r²SCAN predicts that B27 YCu has a magnetic moment of 0.00 μB per formula unit.
GGA-PBEsol predicts that BaFe2SnO6 (P4/mmm, tetragonal) (remark: another spin order may be lower) has a magnetic moment of 6.3 μB per formula unit.
GGA-PBE gives LiAg3Ru2O6 (C2/m) a magnetic moment of 0.00 μB per formula unit.
r²SCAN+rVV10 predicts that Y3Mn5Ni10 (P6mm, hexagonal) has a magnetic moment of 6.44 μB per formula unit.
r²SCAN predicts that Sc5Zr7Ni8Cu4Sn12 (Pm, monoclinic) has a magnetic moment of 0.00 μB per formula unit.
v2-sregTM gives Y2PdMn3Ga4 (P-4m2, tetragonal) (remark: another spin order may be lower) a magnetic moment of 10.41 μB per formula unit.
PBEsol+SOC predicts that MnReRh4Al6 (I4/mmm, tetragonal) (remark: another spin order may be lower) has a magnetic moment of 2.96 μB per formula unit.
r²SCAN predicts that Zr2Au2In (P4/mbm, tetragonal) has a magnetic moment of 0.00 μB per formula unit.
GGA-PBEsol gives Sc6Mg2C (Fm-3m, cubic) a magnetic moment of 0.00 μB per formula unit.
GGA-PBEsol gives TiFeB (Pnma) a magnetic moment of 0.00 μB per formula unit.
r²SCAN predicts that A15 V3As (Pm-3n) has a magnetic moment of 0.00 μB per formula unit.
r²SCAN+U gives MgSb2O6 (P-31m, trigonal) a magnetic moment of 0.00 μB per formula unit.
GGA-PBE gives ilmenite-type MnTiO3 a magnetic moment of 0.00 μB per formula unit.
r²SCAN+rVV10 gives RbRh2P2 (I4/mmm) a magnetic moment of 0.00 μB per formula unit.
r²SCAN+U+rVV10 gives NiMn2O8 (P-3) a magnetic moment of 2.00 μB per formula unit.
r²SCAN predicts that AgPtPS2 (Cmc21, orthorhombic) has a magnetic moment of 0.00 μB per formula unit.